r2SCAN meta-GGA run on Ca2V2O7 (C2/m) finished: average distance from Ca to its 6 nearest neighbors = 2.365 angstrom